Computed values

PET-OMat-S (machine-learned potential) gives CrPd6Y in P4/mmm, tetragonal (remark: not the ground state) an energy of formation of -0.45 eV per atom.
r2SCAN-L predicts that AgSiSr in P63/mmc, hexagonal has an energy of formation of -0.31 eV per atom.
r2SCAN+rVV10 gives elemental sulfur in P3121, trigonal an energy of formation of 0.04 eV per atom. In the lab, S (β (monoclinic), P21/c) shows a formation enthalpy of 0.3 kJ/mol.
r²SCAN gives Ca2Ge3Zn5 in P-4m2, tetragonal an energy of formation of -0.27 eV per atom.
r2SCAN+rVV10 predicts that HI2Tl in P21/c, monoclinic has an energy of formation of -0.33 eV per atom.
r²SCAN predicts that indium tellurate in P321, trigonal (spin-paired calculation) has an energy of formation of -1.58 eV per atom.
r²SCAN gives Al3Hf4Nb in P4/mmm, tetragonal an energy of formation of -0.31 eV per atom.
HSE06 gives Ag4CuPt in C2/m, monoclinic an energy of formation of 0.01 eV per atom.
r²SCAN predicts that AuCu2Ge4 in C2/m, monoclinic has an energy of formation of 0.14 eV per atom.
optPBE-vdW gives FeNiAu2 in P4mm an energy of formation of 0.05 eV per atom.
r2SCAN+SOC predicts that As2Au2Cs3Rb in Pm, monoclinic has an energy of formation of -0.61 eV per atom.
r²SCAN predicts that P4Ti7 in C2/m, monoclinic has an energy of formation of -1.23 eV per atom.
r²SCAN predicts that BaH2O8Te2 in P21/c, monoclinic has an energy of formation of -1.46 eV per atom.
r²SCAN gives MgS2Zn in I-42d, tetragonal an energy of formation of -1.30 eV per atom.
r²SCAN predicts that BiS6Sc2Y in R3, rhombohedral has an energy of formation of -1.77 eV per atom.
HSE06 gives Ca3Ag3As2Sb in P-62m (remark: doubtful: it includes the strain energy of another functional's geometry) an energy of formation of -0.86 eV per atom.